Calculated properties

With r2SCAN+rVV10, we obtain for CaNTe (P21/c, no. 14) a quadrupole coupling size (N) of 4.98 MHz, a highest NQR line (N) of 3.76 MHz, a field gradient Vzz (Te) of -1.02 ×10²¹ V/m² and a field gradient's asymmetry (Te) of 0.72. Calculations on RbMgZnBr5 (rubidium magnesium zinc bromide) (C2/c, no. 15) with r2SCAN+rVV10 yield a quadrupole coupling size (Mg) of 7.08 MHz, a highest NQR line (Mg) of 1.99 MHz, a field gradient Vzz (Zn) of -1.13 ×10²¹ V/m², a field gradient's asymmetry (Zn) of 0.30, a quadrupole coupling size (Zn) of 3.33 MHz and a highest NQR line (Zn) of 0.981 MHz. Calculations on the Ca-Y-Ag compound CaYAg (I4mm, no. 107) with r2SCAN meta-GGA yield a quadrupole coupling size (Ca) of 1.34 MHz and a highest NQR line (Ca) of 0.288 MHz. Calculations on Ca2CuAu3Sn4 (P-4m2) with r2SCAN meta-GGA yield a quadrupole coupling size (Cu) of 4.28 MHz and a highest NQR line (Cu) of 2.14 MHz. With r2SCAN+U, we obtain for BaPuBr6 (barium plutonium bromide) (R-3, no. 148) a quadrupole coupling size (Br) of 100 MHz and a highest NQR line (Br) of 50.6 MHz. With r2SCAN meta-GGA, we obtain for K2Na2F5 (C2/m) a quadrupole coupling size (Na) of 1.55 MHz and a highest NQR line (Na) of 0.791 MHz. With r2SCAN+rVV10, we obtain for Fe(SCN)2 (C2/m) a quadrupole coupling size (N) of 1.69 MHz, a highest NQR line (N) of 1.33 MHz, a field gradient Vzz (S) of 20.6 ×10²¹ V/m², a field gradient's asymmetry (S) of 0.09, a quadrupole coupling size (S) of 34.6 MHz and a highest NQR line (S) of 17.3 MHz. With r2SCAN meta-GGA, we obtain for Cu4La3As4O2 (I4/mmm, no. 139) a quadrupole coupling size (O) of 0.398 MHz and a highest NQR line (O) of 0.119 MHz.